Calculated properties

According to HSE06 hybrid DFT, AuTe2Y in Ima2, orthorhombic has a calculated electronic band gap of 0.49 eV.
At the HSE06 hybrid DFT level, Se incorporated on the Zr site (SeZr) in amorphous Zr33.33O66.67 (remark: this method failed its lab check; a learned potential made the glass) shows a standard deviation of the (+2/+1) charge transition level above the VBM across sites of 0.38 eV, a standard deviation of the (+1/0) charge transition level above the VBM across sites of 0.19 eV, a standard deviation of the (0/-1) charge transition level above the VBM across sites of 0.13 eV and a standard deviation of the (+2/0) charge transition level above the VBM across sites of 0.26 eV.
According to r2SCAN meta-GGA, BaLaMg6 in Amm2 has a volume-specific absorption cross-section σ_abs/V of a small sphere in H₂O (400–700 nm) of 26 μm²/μm³ and a volume-specific absorption cross-section σ_abs/V of a small sphere in H₂O (700–1350 nm) of 5.2 μm²/μm³.
At the r2SCAN meta-GGA level, LiPaVO5 in C2/c shows an absolute local spin moment on V including SOC of 0.67 μ_B and a net spin moment with SOC of 0.99 μB per formula unit.
At the HSE06 hybrid DFT level, Y incorporated on the Ti sublattice (YTi) in anatase (O2Ti) (remark: shallow levels aren't counted) shows a min. stable charge state of -1 e.
At the r2SCAN meta-GGA level, CaNi4GeP2 in P4/mmm shows an orbital-resolved DOS at E_F for Ca 3d (eV⁻¹ per Ca atom) of 0.22, an orbital-resolved DOS at E_F for Ni 3d (eV⁻¹ per Ni atom) of 0.69, an orbital-resolved DOS at E_F for Ge 4s (eV⁻¹ per Ge atom) of 0.027, an orbital-resolved DOS at E_F for Ge 4p (eV⁻¹ per Ge atom) of 0.43 and an orbital-resolved DOS at E_F for P 3p (eV⁻¹ per P atom) of 0.29.
At the HSE06 hybrid DFT level, F4In2V in I4/mmm, tetragonal shows a magnitude of the largest V magnetic moment within atomic spheres of 2.25 μ_B.
At the r2SCAN+U level, Cl2CrFIn in P4/mmm, tetragonal shows an electron effective mass of 0.79 mₑ.
At the DFT (PBEsol) level, the neutral Rb vacancy (VRb) in Cs2CuK2RbSb2 in R-3m, rhombohedral (32 atoms per supercell) shows a net magnetic moment of the simulation cell (spin only) of 0.999 μ_B and a maximum spin magnetic moment on a single atom of 0.042 μ_B.
At the r2SCAN meta-GGA level, BaMgSi2Zn2 in P-3m1, trigonal shows a minimum Zn–Si interatomic distance of 2.47 angstrom, a minimum Mg–Zn interatomic distance of 2.85 angstrom and a minimum Ba–Si interatomic distance of 3.38 angstrom.
At the r2SCAN+U level, MnMoO6Sr2 in I4/m, tetragonal shows a ΔE_hull of 0.0 meV/atom and a mass density of 5.47 g cm⁻³. Measurements on MnMoO6Sr2 ((NH4)3FeF6 type, Fm-3m) find a density of 5.516 g/cm³ (X-ray density).
At the ωB97X level, AgRbTe in P-6m2, hexagonal shows a calculated direct band gap of 5.368 eV.